{"formula": "Ca3MgS4 (calcium magnesium sulfide)", "sg": "P4/mmm", "xc": "r²SCAN", "electron effective mass [m_e]": 0.47}
{"formula": "La-Zn-Ga compound La3Zn2Ga", "sg": "P4/mmm", "xc": "r2SCAN+D3(BJ)-ATM", "density of states within about 0.2 eV of the Fermi level [states/eV per atom]": 1.011}
{"formula": "Sc-Co-In compound Sc4Co2In5", "sg": "P2/m", "xc": "r²SCAN", "mean Bader charge (Sc) [e]": 1.44, "mean Bader charge (Co) [e]": -1.28, "mean Bader charge (In) [e]": -0.64}
{"formula": "brownmillerite Ca2Co2O5", "sg": "Pbcm", "xc": "r2SCAN+U", "mean Bader charge (Ca) [e]": 1.59, "mean Bader charge (Co) [e]": 1.56, "mean Bader charge (O) [e]": -1.26}